Calculated properties

When Cd1 Gd1 Rb1 Te3 (space group Cmcm) is calculated with r²SCAN+rVV10 shifted to the HSE06 gap, the calculated E_onset − E_g is 0.26 eV, the direct-transition absorption onset at α = 10 × 10⁴ cm⁻¹ is 2.90 eV, the α_direct at λ = 589 nm is 0.00 per μm and the ideal solar conversion efficiency of a 0.5 micron thick PV cell without phonon-assisted absorption is 11.9 %.
When Bi3 Li2 Na1 S6 (space group C2/m) is calculated with r²SCAN shifted to the HSE06 gap, the calculated E_onset − E_g is 0.42 eV, the direct-transition absorption onset at α = 10 × 10⁴ cm⁻¹ is 3.02 eV, the α_direct at λ = 589 nm is 0.078 per μm and the ideal solar conversion efficiency of a 0.5 micron thick PV cell without phonon-assisted absorption is 13.0 %.
When B1 Ba1 Bi1 S4 (space group P21/m) is calculated with r²SCAN shifted to the HSE06 gap + spin-orbit coupling, the calculated E_onset − E_g is 0.09 eV, the direct-transition absorption onset at α = 10 × 10⁴ cm⁻¹ is 2.46 eV, the α_direct at λ = 589 nm is 0.00 per μm and the ideal solar conversion efficiency of a 0.5 micron thick PV cell without phonon-assisted absorption is 16.6 %.
When Ni2 Pd1 Rb2 S4 (space group Fmmm) is calculated with r²SCAN shifted to the HSE06 gap, the calculated E_onset − E_g is 0.31 eV, the direct-transition absorption onset at α = 10 × 10⁴ cm⁻¹ is 2.78 eV, the α_direct at λ = 589 nm is 0.00 per μm and the ideal solar conversion efficiency of a 0.5 micron thick PV cell without phonon-assisted absorption is 11.2 %.